At the r2SCAN+rVV10 level, nickel antimonide (10-10) on top of hexagonal cobalt(10-10) shows an interfacial work of separation of 2.76 J/m2, a shortest interatomic distance across the interface of 2.54 angstrom and a contact potential difference Φ(NiSb) − Φ(Co) of -0.110 eV.